{"compound": "ordered Hf0.5Ti0.5Ru (331) surface", "space_group": "Fm-3m, No. 225", "method": "r²SCAN", "specific surface energy [J/m²]": 2.82}